| Compound | Space group | System | Method | γ [mJ/(mol K²)] | expt. |
|---|---|---|---|---|---|
| ScNbSi | No. 129 | - | PBEsol+DMFT | 10.011 | - |
| VWSi2C4 | P3m1 | on the lattice of NbWSi2C4 | PBEsol+DMFT | 6.848 | - |
| TiSe2 | No. 160 | - | PBEsol+DMFT | 1.482 | - |
| rock-salt TiN | Fm-3m | - | PBEsol+DMFT | 2.350 | Sommerfeld coefficient = 2.5 mJ/(mol K²) (low-temperature specific heat) |
| IrPdCuAl | No. 216 | - | PBEsol+DMFT | 3.280 | - |
| HfZr2Ni4As4 | No. 6 | - | PBEsol+DMFT | 5.24 | - |
| NiPt | No. 38 | ε_[001] = -0.5%, uniaxial | PBEsol+DMFT | 21.68 | unstrained Pt0.5Ni0.5 (alloy, disordered fcc, Fm-3m): Sommerfeld coefficient = 12.81 mJ/(mol K²) (polycrystal, disordered, low-temperature specific heat) |
| VPt3 | - | (001)-cut slab, t_film ≈ 9 Å, surface ∥ parent {0001}_hex | PBEsol+DMFT | 13.884 | - |
| HfRhIn5 | No. 123 | at a pressure of 2 GPa | PBEsol+DMFT | 6.692 | - |
| HfVInN | No. 164 | keeping the HfTiInN lattice | PBEsol+DMFT | 6.656 | - |
| V2AlC | No. 166 | keeping the Ti2AlC lattice | PBEsol+DMFT | 9.912 | unstrained V2AlC (MAX phase, P63/mmc): Sommerfeld coefficient = 9.08 mJ/(mol K²) (low-temperature heat capacity) |
| HfV2SiC4 | No. 156 | - | PBEsol+DMFT | 9.912 | - |